We ran SCAN on orthorhombic HfAu2Cs2Se4 (C222, no. 21) and found that its theoretical minimum direct energy gap is 1.484 eV. When tetragonal PtY5S4 (I4/mmm, no. 139) is calculated with r2SCAN meta-GGA, the bulk modulus K is 89 GPa. We ran r2SCAN with HSE06 band edges on Zn on the Si site in orthorhombic ZnCu2SiSe4 (Pmn21, no. 31) (at the defect's most favorable μ limit) (remark: further charges may be stable) and found that its formation energy for EF in the middle of the band gap is 0.90 eV. We ran r2SCAN meta-GGA on monoclinic PaLi2NaS4 (P2/m, no. 10) and found that its hole effective mass along a direction 15° from [10−1] is 0.90 m0, its hole effective mass along a direction 12° from [101] is 1.7 m0 and its effective mass of holes in the b direction is 2.5 m0. When monoclinic Sn4Ni3(001) (C2/m, no. 12) (top layer Ni, then Sn) is calculated with r2SCAN meta-GGA, the surface energy is 0.98 J/m^2. We ran r2SCAN + SOC on positive charge carriers (holes) in orthorhombic Ge2SeS (Pmc21, no. 26) (remark: The undoped crystal's own electrons and holes change the coefficient by 10 μV/K or more up to 10¹⁸ per cm³ at 900 K, and the second set's often at heavier doping and lower temperature too. Those values hang on the gap, and on giving electrons and holes the same relaxation time. r2SCAN usually makes a gap too narrow. HSE06 gives these bands a gap of 1.51 eV) and found that its thermoelectric power at 600 K and a carrier density of 1e+18 cm⁻³ is 678 uV/K, its thermoelectric power at 600 K and a carrier density of 1e+19 cm⁻³ is 480 uV/K, its thermoelectric power at 600 K and a carrier density of 1e+20 cm⁻³ is 286 uV/K and its thermoelectric power at 600 K and a carrier density of 1e+21 cm⁻³ is 118 uV/K. When rhombohedral Zn12Cu5Ba2 (R-3m, no. 166) is calculated with r2SCAN meta-GGA, the Re εr at 633 nm wavelength is -12 and the imaginary part of the relative permittivity at 633 nm is 22. We ran r2SCAN+U on Sr2NiO4 (Fd-3m) and found that its ΔEf is -1.76 eV atom⁻¹. When tetragonal Zn4RhY5 (P4/mmm, no. 123) is calculated with r2SCAN meta-GGA, the volume per atom is 22.1 Å3/atom. We ran r2SCAN+rVV10 on hexagonal Sr4OBr6 (P63mc, no. 186) and found that its average phonon frequency of the Sr atoms is 114 cm⁻¹, its average phonon frequency of the O atoms is 353 cm⁻¹ and its average phonon frequency of the Br atoms is 97 cm⁻¹. When cubic Rb2SeCl6 (Fm-3m, no. 225) is calculated with r2SCAN+rVV10, the number of electrons in occupied 4p states per Rb atom is 6.0, the occupied Rb 4p band center relative to the valence band maximum is -8.81 eV, the number of electrons in occupied 4p states per Se atom is 3.0, the number of electrons in occupied 3p states per Cl atom is 5.4 and the occupied Cl 3p band center relative to the valence band maximum is -1.63 eV. We ran r2SCAN meta-GGA on tetragonal Sn3Pd4MgSr2 (P-4m2, no. 115) and found that its density of states at the Fermi level is 0.52 per eV per atom. When 2H-WSe2 (for T = 300 K) is calculated with r2SCAN+rVV10, the median mean free path (MFP) of heat-conducting phonons is 150 nm, the median velocity of the phonons responsible for heat conduction is 2.6 km/s and the median lifetime of heat-carrying phonons is 48 ps. When monoclinic RhMgYSi2 (C2/m, no. 12) is calculated with r2SCAN meta-GGA, the average Y Bader charge is 1.65 e, the average Mg Bader charge is 1.56 e, the average Rh Bader charge is -1.37 e and the average Si Bader charge is -0.92 e. We ran HSE06 hybrid DFT on orthorhombic Pt6MnLi5 (Immm, no. 71) (opposite spins on successive (110) layers) and found that its theoretical bandgap is 0.00 eV. When amorphous Al57Si23K20 oxide is calculated with r2SCAN+rVV10 (remark: a learned potential made the glass; the cells have voids), the density is 2.51 g/cm3.